Calculated properties

r2SCAN+rVV10 predicts that Cs$_3$Tl$_2$AgBr$_9$ (#164) has a thallium electric field gradient (V$_{zz}$) of 1.52 ×10²¹ V/m², a thallium electric field gradient (EFG) asymmetry parameter of 0.00, a silver electric field gradient (V$_{zz}$) of -0.16 ×10²¹ V/m² and a silver electric field gradient (EFG) asymmetry parameter of 0.00.